First-principles data

[DFT-PBEsol] Zr2BCl [P63/mmc, hexagonal]: conventional cell volume = 131.4 Å³, number of formula units Z = 2
[DFT-PBEsol] Pd3Se2 [R32, rhombohedral]: unit-cell volume (hexagonal axes) = 275.0 Å³, number of formula units Z = 3